[HSEsol] Ti3NiPd2Ge3 [#38]: average volume per atom = 14.4 Å^3/atom
[r²SCAN+rVV10] C20H17O2P [#9]: electron effective mass along c = 1.8 m_e, electron effective mass along the b axis = 36 m_e
[r2SCAN] Y2Au4ZnSi3 [#115]: shear modulus = 41.3 GPa, elastic modulus = 111 GPa, negative ratio of transverse to axial strain = 0.35, theoretical density = 9.97 g/cm3, bulk modulus B = 124 GPa, elastic anisotropy index Aᵁ = 0.21
[r2SCAN] LaZrPd2Ge2 [#164]: average volume per atom = 20.2 Å^3/atom
[r²SCAN+rVV10] Fm-3m MgO(100) covered by P-42m AgIn5Se8(001): interface separation energy = 0.430 J/m², shortest interatomic distance across the interface = 2.36 Å, interfacial dipole = 0.542 eV
[r2SCAN] Ta10Al6B [#162]: product of resistivity and electron mean free path along the least favourable axis = 30.9 ×10⁻¹⁶ Ω m²
[r2SCAN] V3CP [#63], temperature: 300 (remark: without scattering by electrons; metallic, and in good metals electrons carry most of the heat; the lattice part leaves out scattering by electrons, so may be too high): highest principal lattice thermal conductivity (LTC) at 300 K from an r2SCAN phonon BTE calculation = 17.76 W m-1 K-1, isotope-pure κph at T = 300 K, averaged over directions (BTE, r2SCAN) = 14.59 W m-1 K-1, r2SCAN-BTE κl ∥ a at 300 K = 17.47 W m-1 K-1, b-axis κl at T = 300 K obtained by solving the BTE with the r²SCAN functional = 8.44 W m-1 K-1, κL along c at 300 K (r2SCAN-BTE) = 17.76 W m-1 K-1
[r²SCAN+rVV10] Pmn2_1 Ag3PS4(110) covered by Cmcm InPO4(010): interface separation energy = 0.32 J/m², shortest interatomic distance across the interface = 2.46 Å, interfacial dipole = 0.18 eV
[r²SCAN shifted to the HSE06 gap] LiBa2CuH6 [#225]: refractive index extrapolated to infinite wavelength = 2.41, high-frequency dielectric constant ε∞ = 5.79, n at 589 nm = 2.76, photon energy at which the direct absorption coefficient reaches 1 μm⁻¹ = 2.00 eV, calculated absorption onset relative to the band gap = 0.03 eV, photon energy at which the direct absorption coefficient reaches 10 μm⁻¹ = 2.79 eV
[r2SCAN] MnPd6Ge [#123]: closest Pd–Ge contact distance = 2.73 Å, distance between nearest palladium atoms = 2.73 Å, closest Mn–Pd contact distance = 2.77 Å
[HSE06] PtI3 (platinum triiodide) [#15], O substitutional on I, Wyckoff site 8f, x = 0.14, y = 0.1, z = 0.12: charge-state transition level (-1/0) referenced to the VBM = 0.60 eV, charge-state transition level (-1/0) under the CBM = 0.40 eV
[r²SCAN+U] LuV2O6 [#2]: elastic tensor component C45 = 16.1 GPa, elastic tensor component C46 = 8.0 GPa, elastic tensor component C56 = -4.4 GPa
[r²SCAN+rVV10] Ba2LaSe3 [#164]: product of resistivity and electron mean free path along the least favourable axis = 120 ×10⁻¹⁶ Ω m²
[r²SCAN+rVV10] Ag5BiCl12 [#2]: mean Bader atomic volume of silver = 17.5 Å³, mean Bader atomic volume of bismuth = 19.9 Å³, mean Bader atomic volume of chlorine = 28.2 Å³
[SCAN] anti-CdI2-type dititanium monoxide, -2% strain applied along the [1-100] axis: D(E) averaged from about 0.2 eV below to about 0.2 eV above EF = 0.335 states/eV per atom, avg. Fermi velocity vF = 4.129 10⁵ m/s
[HSE06] RbMgH2F [#123], +1.5% strain applied along the [110] axis: calculated band gap = 3.75 eV